At the r2SCAN+SOC level, Ni3K2S4 (Fddd) (remark: The undoped crystal's own electrons and holes change the coefficient by 10 μV/K or more up to 10¹⁸ per cm³ at 600 K and up to 10¹⁹ at 900 K, and the second set's often at heavier doping and lower temperature too. Those values, of which some even have their sign reversed, hang on the gap, and on giving electrons and holes the same relaxation time. r2SCAN usually makes a gap too narrow. HSE06 gives these bands a gap of 2.20 eV) shows an intrinsic σ/τ along the a axis at 600 K of 0.0016 ×10¹⁸ per Ω m s, an intrinsic σ/τ along the a axis at 900 K of 0.054 ×10¹⁸ per Ω m s, a σbb/τ at zero doping and T = 600 K of 0.0021 ×10¹⁸ per Ω m s, a σbb/τ at zero doping and T = 900 K of 0.066 ×10¹⁸ per Ω m s and a relaxation-time-normalized electrical conductivity of the undoped crystal parallel to the c axis at 600 K of 0.0012 ×10¹⁸ per Ω m s.
At the HSE06 level, Th3NaRb3S8 (R-3m) shows a theoretical band-gap energy of 3.10 eV.
At the HSE06 level, Sn2PtSe6 (P-31m) (-0.75% biaxial strain in the (0001) plane) shows a theoretical band-gap energy of 1.57 eV.
At the r2SCAN+SOC level, electrons in alpha-Al2O3 (R-3c) shows a thermopower at 900 K for a doping level of 1e+18 cm⁻³ of -518 μV K⁻¹, a thermopower at 900 K for a doping level of 1e+19 cm⁻³ of -321 μV K⁻¹ and a thermopower at 900 K for a doping level of 1e+20 cm⁻³ of -142 μV K⁻¹.
According to rVV10, GeSc2Te4 (R-3m) (+0.5% biaxial strain in the (0001) plane) has an average volume per atom of 30.3 Å^3/atom.
According to GW (G0W0@r2SCAN), BaP3 (C2/m) has a theoretical smallest direct band-gap energy Eg,dir of 1.46 eV, a quasiparticle renormalization factor Z at the VBM of 0.75, a renormalisation factor Z at the conduction-band minimum of 0.78, a theoretical band gap in the presence of spin-orbit coupling of 1.30 eV and a theoretical direct gap Eg,dir with spin-orbit coupling included of 1.46 eV.
At the r2SCAN level, Cd2MgTeO6 (P21/c) shows a bandgap (r2SCAN, SOC not included) of 2.33 eV.
According to r2SCAN+U+rVV10, CoTc2O8 (P-3m1) has an energy above the hull (EAH) of 0.0 meV atom⁻¹ and a crystal density of 3.84 g/cm³.
According to r2SCAN, divanadium carbide/silicon(110) has a specific interface energy γi of 1.40 J/m2.
According to r2SCAN, Ca3PdZn (P21/m) has a free-carrier plasma frequency of 3.37 eV, a root mean square (RMS) electron velocity on the Fermi surface of 4.32 ×10⁵ m/s, a ρ·λ of 20.3 ×10⁻¹⁶ Ω m², a lowest free-carrier plasma energy of 2.71 eV, a ħω_p (max) of 3.97 eV and a figure of merit ρλ along the optimal transport axis of 16.0 ×10⁻¹⁶ Ω m².
According to r2SCAN, Sc2Ni3Zn (P63/mmc) has an unscreened plasma energy of the conduction electrons of 3.88 eV, a lowest principal unscreened plasma frequency of 3.19 eV, a lowest bulk plasmon energy of 13.51 eV, a localised surface plasmon Q factor (−ε1/ε2) for 633 nm light of 0.52, a solar energy absorption of an opaque layer of 36 % and a T_lum (film thickness 10 nm) of 22 %.
At the r2SCAN level, Au5Sr3 (Cmcm) shows a worst-axis resistivity scaling figure of merit ρ0 × λ of 44.1 ×10⁻¹⁶ Ω m².